Calculated properties

formula  space group  system  theory  remark  result
KNdS2  R-3m  Co on Nd's site  r2SCAN+rVV10 with HSE06 band edges  4f levels left out  (+4/+3) charge transition level above the VBM 0.47 eV; (+4/+3) charge transition level below the CBM 2.66 eV; (+3/+2) charge transition level above the VBM 0.55 eV; (+3/+2) charge transition level below the CBM 2.57 eV; (+2/+1) charge transition level above the VBM 0.62 eV; (+2/+1) charge transition level below the CBM 2.51 eV
Cd$_{2}$Mn$_{3}$Sc$_{2}$Zn$_{2}$  Fmm2, orthorhombic  -  DFT-r2SCAN  -  mass density 7.198 g/cc; avg. NN distance r$_{NN}$ 2.600 Å; lattice parameter along the a axis 4.843 Å; b 13.64 Å; cell length c 8.526 Å; mean interatomic distance between zinc and its 13 nearest neighbouring atoms 2.925 Å
orthorhombic BaI$_{2}$ (001)/tetragonal CuGaSe$_{2}$ (101) interface  -  -  r2SCAN+rVV10  -  separation work 0.309 J m⁻²; minimum interfacial distance 2.60 Å; interface dipole Δ -0.738 eV
As$_{2}$BaGeO$_{8}$  C2/m, monoclinic  -  DFT-r2SCAN  -  formation energy from the elements -1.89 eV/atom
Ge$_{3}$Mg$_{2}$O$_{8}$  C2/m, monoclinic  Mg antisite on the Ge site ($\mathrm{Mg_{Ge}}$), Wyckoff position 2a at (0, 0, 0), chemical potentials most favourable to the defect  r2SCAN with HSE06 band edges  further charges may be stable  E$_{f}$(q = -1, E$_{F}$ = E$_{VBM}$) 5.40 eV; E$_{f}$(q = -2, E$_{F}$ = E$_{VBM}$) 7.47 eV
Na$_{2}$PaSb$_{2}$Se$_{6}$  C2/m, monoclinic  -  r2SCAN+rVV10  -  separation of the two highest valence bands in the VBM spin channel 1.00 eV; energy separation between the spin-up and spin-down valence-band maxima 1.00 eV
CaO$_{2}$Zn  Pna2$_{1}$, orthorhombic  Zn self-interstitial ($\mathrm{Zn_{i}}$)  r2SCAN with HSE06 band edges  -  unpaired-spin count for q = +2 0.00; unpaired-spin count for q = +1 1; unpaired-spin count for q = 0 0.00
CoMnN$_{2}$Sr  P4$_{2}$/mmc, tetragonal  -  DFT-r2SCAN  -  largest atom-resolved magnetic moment 2.96 μ_B; μ$_{0M}$ 0.37 T; absolute spin polarisation at the Fermi level 86 %
BrHILu  P$\bar{3}$m1, trigonal  -  optB88-vdW  -  VRH shear modulus G 20.45 GPa; VRH-averaged elastic modulus E 51.33 GPa; C$_{11}$ 99.25 GPa; C$_{12}$ 26.50 GPa; C$_{13}$ 11.82 GPa
Ni2Ir2Cu  P-1  -  DFT-r2SCAN  -  ω$_{p}$ 2.34 eV; square root of the mean-square Fermi velocity 1.64 ×10⁵ m/s; ρλ 16.6 ×10⁻¹⁶ Ω m²; ħω_p,min 2.02 eV; maximum plasma frequency 2.78 eV; product of resistivity and electron mean free path along the most favourable axis 12.4 ×10⁻¹⁶ Ω m²
KO$_{2}$RbTl$_{2}$  Cm, monoclinic  -1.6% equibiaxial strain in (010)  DFT-PBEsol  -  static dielectric constant 10.3
Mg$_{3}$S$_{5}$Sr$_{2}$  Pnnm, orthorhombic  -  DFT-r2SCAN  -  total magnetic moment per atom 0.00 μ_B/atom
Zr2SeS3  C2/m  -  r2SCAN+rVV10  -  per-axis rms displacement of Zr atoms from equilibrium at 0 K 0.042 Å; per-axis rms displacement of Se atoms from equilibrium at 0 K 0.042 Å; per-axis rms displacement of S atoms from equilibrium at 0 K 0.050 Å
Sc6Rh5  Immm  -  DFT-r2SCAN  -  ω$_{p}$ 3.64 eV; square root of the mean-square Fermi velocity 4.39 ×10⁵ m/s; ρλ 17.5 ×10⁻¹⁶ Ω m²; ħω_p,min 3.32 eV; maximum plasma frequency 3.82 eV; product of resistivity and electron mean free path along the most favourable axis 15.7 ×10⁻¹⁶ Ω m²
Sc2RuCu  P4/mmm  -  DFT-r2SCAN  -  avg. Bader charge (Sc) 1.49 e; avg. Bader charge (Ru) -1.78 e; avg. Bader charge (Cu) -1.20 e
Bi$_{2}$Ca$_{2}$O$_{2}$S$_{3}$  C2/m, monoclinic  -  DFT-r2SCAN  -  splitting of the top two valence bands 1.07 eV
Al$_{2}$BeS$_{4}$  I$\bar{4}$2m, tetragonal  temperature: 600 K  DFT-r2SCAN  -  phonon thermal conductivity 12 W/m-K; phonon thermal conductivity of the isotopically pure crystal 12 W/m-K; lattice thermal conductivity including grain-boundary scattering (100 nm grains) 7.2 W/m-K; phonon thermal diffusivity 5.9 mm²/s; C$_{V}$ per unit volume 2.03 MJ/(m³ K); specific-heat-weighted anharmonic phonon linewidth in percent of frequency 1.3
BaTiAs2O8  P-3  -  SevenNet-l3i5 (machine-learned potential)  -  formation energy from the elements -2.06 eV/atom
perovskite H$_{3}$MgNa  -  temperature: 300 K  DFT-r2SCAN  -  cutoff frequency for 50% of the phonon heat transport 76 1/cm; cutoff frequency for 90% of the phonon heat transport 254 1/cm
Y8CoGa2  C2/m  -  DFT-r2SCAN  -  shear modulus G 23.3 GPa; elastic modulus 60.6 GPa; negative ratio of transverse to axial strain 0.30; mass density 5.14 g/cc; inverse volume compressibility 50.6 GPa; elastic anisotropy index Aᵁ 1.7
O$_{10}$Pb$_{2}$Ta$_{3}$Tl  P4/mmm, tetragonal  -  DFT-r2SCAN  -  electron effective mass in the ab plane 0.30 m_e
rhombohedral BaO$_{3}$Ti  R3m, rhombohedral  Ru on the Ba site ($\mathrm{Ru_{Ba}}$)  DD-RSH-CAM  further charges may be stable  (+4/+2) charge transition level above the VBM 1.61 eV; (+4/+2) charge transition level below the CBM 3.61 eV; (+2/+1) charge transition level above the VBM 2.26 eV; (+2/+1) charge transition level below the CBM 2.96 eV; (+1/0) charge transition level above the VBM 3.20 eV; (+1/0) charge transition level below the CBM 2.02 eV
CsZnTlH4  I4mm  -  DFT-PBEsol  -  hole effective mass m$_{h}$* harmonically averaged over directions 0.502 m_e
S$_{2}$SeTe$_{3}$Zn$_{6}$  Cm, monoclinic  neutral S self-interstitial ($\mathrm{S_{i}}$), 36-atom cell, μ$_{i}$ = μ$_{i}$(pure element)  DFT-PBEsol  -  defect formation energy 0.73 eV